[PET-OMAD-S (machine-learned potential)] CdZnHgBeS₄ (Cm, #8): formation energy = -0.6 eV per atom
[r²SCAN] CuPdSrGe₂ (I-4m2, #119): nearest neighbours (Cu–Ge) = 2.50 Å, nearest neighbours (Pd–Ge) = 2.50 Å, nearest neighbours (Sr–Ge) = 3.33 Å
[r²SCAN] orthorhombic Cu₂GeSe₃: elastic constant (C44) = 41.9 GPa, elastic constant (C55) = 40.0 GPa, elastic constant (C66) = 19.3 GPa
[r²SCAN] Pd₂Ti₂Hf (I4/mmm, #139): unscreened plasma energy of free electrons = 4.24 eV, least unscreened plasma energy over polarisations = 2.83 eV, lowest plasmon = 11.45 eV, plasmonic quality −ε1/ε2 at 633 nm = 0.24, sunlight absorbed by an opaque piece = 37 %, daylight through a 10 nm film = 20 %
[r²SCAN] Al₃InSr₂ (Cm, #8): states at the Fermi level per eV per atom of its element (Sr 4d) = 0.19, states at the Fermi level per eV per atom of its element (In 5s) = 0.032, states at the Fermi level per eV per atom of its element (In 5p) = 0.13, states at the Fermi level per eV per atom of its element (Al 3p) = 0.15
[r²SCAN] FeMn₃ (Pmmm, #47): interband ε2 (3 eV) = 18, interband ε2 (5 eV) = 7.4
[HSE06] In₂CuAgSe₄(100) slab (I-42m, #121), 14.8 Å thin film: surface ionization energy = 6.2 eV
[r²SCAN] Zn₄Cu₃Pd(100) slab (I4/mmm, #139): work function = 4.6 eV
[PET-OMAD-S (machine-learned potential)] Zr₄Nb₂B₃C (C2, #5): volume = 15 Å³ per atom
[r²SCAN] AgZrHf (I4mm, #107), Ti substituting for Zr (Ti_Zr), 1 out of 9: density of states within about 0.4 eV of the Fermi level = 0.529 states/eV per atom
[r2SCAN+rVV10] In₃CuSb₂Te₂ (P-4m2, #115), for T = 600 K: frequency below which heat is carried (50%) = 30 cm-1, frequency below which heat is carried (90%) = 65 cm-1
[r²SCAN] In₂Au₃Sb (Cmcm, #63): electrons per atom (filled shells, Au 5d) = 9.6, band centre from the Fermi level (filled shells, Au 5d) = -5.07 eV, electrons per atom (filled shells, In 5s) = 1.4, band centre from the Fermi level (filled shells, In 5s) = -5.38 eV, electrons per atom (filled shells, In 5p) = 2.0, band centre from the Fermi level (filled shells, In 5p) = -3.56 eV
[r2SCAN+rVV10 and r2SCAN] Hg₃Te₂Cl₂ (I2₁3, #199): strongest Raman line = 142 cm-1, strongest Raman line percent of area = 38, strongest Raman line efficiency = 8700 ×10⁻⁹ per cm per sr, total Raman efficiency = 23000 ×10⁻⁹ per cm per sr, mean electronic permittivity = 6.83
[r²SCAN] Zn₇Cu₂Hf₃ (R-3m, #166): resistivity times mean free path along worst axis = 15.6 ×10⁻¹⁶ Ω m², spin polarisation of current = -6 %
[r2SCAN+rVV10] Ge₃₅Se₃₀Te₃₅ glass (remark: a learned potential made the glass; this method failed its lab check; its conductivities tend to be low): Allen-Feldman thermal conductivity (100 K) = 0.128 W/(m K), Allen-Feldman thermal conductivity (150 K) = 0.134 W/(m K), Allen-Feldman thermal conductivity (200 K) = 0.137 W/(m K), Allen-Feldman thermal conductivity (250 K) = 0.138 W/(m K), Allen-Feldman thermal conductivity (400 K) = 0.139 W/(m K), Allen-Feldman thermal conductivity (500 K) = 0.140 W/(m K)
[r²SCAN] Al₅Fe₂ (P6₃/mmc, #194): volume = 14 Å³ per atom
[PBEsol] Ga₃CuBa(100) slab (I4mm, #107), 6.6 Å thin film: density of states within about 0.2 eV of the Fermi level = 0.646 states/eV per atom
[r²SCAN] W₂HfN₄ (Pbcm, #57): magnetic moment = 0.0 μB per atom
[LDA] C₇H₆IN₃O₄S₂ (P1, #1): theoretical band gap = 3.1 eV
[GFN1-xTB (tight binding)] SC16 GaAs (Pa-3), +1.5% biaxial strain in the (111) plane: lowest optical phonon at the zone centre (negative if imaginary) = 51.63 cm⁻¹
[r2SCAN+SOC] Mn₂NbHf (P4/mmm, #123): density of states within about 0.2 eV of the Fermi level = 0.609 states/eV per atom, largest spin moment on one atom = 0.591 μB, largest orbital moment on one atom, in size = 0.018 μB
[r²SCAN] Na2O (Fm-3m): isochoric specific heat at 298 K = 1.07 J/(g K)
[r2SCAN+U] YCrB₂O₆ (R-3, #148), for T = 300 K: frequency below which heat is carried in 100 nm grains (50%) = 111 cm-1, frequency below which heat is carried in 100 nm grains (90%) = 288 cm-1
[r²SCAN] 2H-WS₂, sulfur divacancy (Va_S–Va_S): binding energy (positive if they attract) (v_S(0) + v_S(0) → v_S–v_S(0)) = 0.23 eV, binding energy (positive if they attract) (v_S(-1) + v_S(0) → v_S–v_S(-1)) = 0.32 eV
[r2SCAN+U+rVV10] MnCaCsCl₅ (C2/c, #15): other spins edge below the valence band top = 0.71 eV, other spins edge above the conduction band bottom = 0.10 eV
[r²SCAN] WTiSi (Pnma, #62): mean interband ε2 from 800 to 2500 nm = 35
[r²SCAN] AmCr₂NaO₈ (I-4m2, #119): magnetisation = 0.42 T
[r2SCAN shifted to the HSE06 gap] Ca6GaN5 (P63/mcm): refractive index at long wavelengths = 2.23, electronic permittivity = 4.99, refractive index at 589 nm = 2.51, birefringence at long wavelengths = 0.105, birefringence at 589 nm = 0.281, onset of direct absorption at 1 per μm = 2.13 eV
[r²SCAN] PtPdMnO₆ (P-31c, #163): largest spin moment within a sphere = 2.45 μB, best other order less best altermagnet = -5.7 meV per magnetic atom
[HSE06 + SOC] AlLi₅S₄ (P2₁/m, #11), holes in the valence band: highest power factor over relaxation time (300 K) = 7.3 ×10¹⁰ W/(m K² s), highest power factor over relaxation time (600 K) = 17 ×10¹⁰ W/(m K² s), highest power factor over relaxation time (900 K) = 28 ×10¹⁰ W/(m K² s)
[r2SCAN+rVV10] BaGeS₃ (P2₁/c, #14): nearest neighbours (Ge–S) = 2.16 Å, nearest neighbours (Ba–S) = 3.21 Å
[r2SCAN+rVV10] BaAu2SnSe4 (C2221): bulk over shear modulus = 2.49, longitudinal sound speed = 2.69 km/s, transverse sound speed = 1.38 km/s, mean sound speed = 1.54 km/s, Debye temperature = 151 K, minimum lattice thermal conductivity = 0.33 W/(m K)